First-principles data

We ran DD-r2SCANH on ReSmCs2N4 (Pc) (remark: 4f levels left out) and found that its difference between the lowest direct and fundamental band gaps (E_dir − Eg) in DD-r2SCANH is 0.02 eV.
We ran DD-r2SCANH with spin-orbit coupling on ReYRb2N4 (Pc) and found that its difference between the lowest direct and fundamental band gaps (E_dir − Eg) in DD-r2SCANH is 0.04 eV.
When Mo4Y2O15 (P21/c) is calculated with DD-r2SCANH with spin-orbit coupling, the difference between the lowest direct and fundamental band gaps (E_dir − Eg) in DD-r2SCANH is 0.06 eV.
When Zn2(PO4)(OH) (P-1) is calculated with DD-r2SCANH with spin-orbit coupling, the difference between the lowest direct and fundamental band gaps (E_dir − Eg) in DD-r2SCANH is 0.09 eV.
When Ba2ZnS3 (Pnma) is calculated with DD-r2SCANH with spin-orbit coupling, the difference between the lowest direct and fundamental band gaps (E_dir − Eg) in DD-r2SCANH is 0.00 eV.
We ran DD-r2SCANH with spin-orbit coupling on RuTeSe (Pbca) and found that its difference between the lowest direct and fundamental band gaps (E_dir − Eg) in DD-r2SCANH is 0.09 eV.
We ran DD-r2SCANH with spin-orbit coupling on Bi2O3 (P62) and found that its difference between the lowest direct and fundamental band gaps (E_dir − Eg) in DD-r2SCANH is 0.08 eV.
We ran DD-r2SCANH with spin-orbit coupling on Sr2Si5N8 (Pmn21) and found that its difference between the lowest direct and fundamental band gaps (E_dir − Eg) in DD-r2SCANH is 0.05 eV.
When calcite-type GaBO3 (R-3c) is calculated with DD-r2SCANH with spin-orbit coupling, the difference between the lowest direct and fundamental band gaps (E_dir − Eg) in DD-r2SCANH is 0.00 eV.
We ran DD-r2SCANH on TiSiO4 (F-43m) and found that its difference between the lowest direct and fundamental band gaps (E_dir − Eg) in DD-r2SCANH is 0.27 eV.
We ran DD-r2SCANH with spin-orbit coupling on PbCa2O4 (Pbam) and found that its difference between the lowest direct and fundamental band gaps (E_dir − Eg) in DD-r2SCANH is 0.30 eV.
We ran DD-r2SCANH with spin-orbit coupling on AlInN2 (Pna21) and found that its difference between the lowest direct and fundamental band gaps (E_dir − Eg) in DD-r2SCANH is 0.00 eV.
When stannite Cu2CdSiTe4 (I-42m) is calculated with DD-r2SCANH with spin-orbit coupling, the difference between the lowest direct and fundamental band gaps (E_dir − Eg) in DD-r2SCANH is 0.03 eV.
We ran DD-r2SCANH with spin-orbit coupling on ZnAg2Br2Cl2 (C2) and found that its difference between the lowest direct and fundamental band gaps (E_dir − Eg) in DD-r2SCANH is 0.00 eV.
When V2Mg3O8 (Cmce) is calculated with DD-r2SCANH, the difference between the lowest direct and fundamental band gaps (E_dir − Eg) in DD-r2SCANH is 0.01 eV.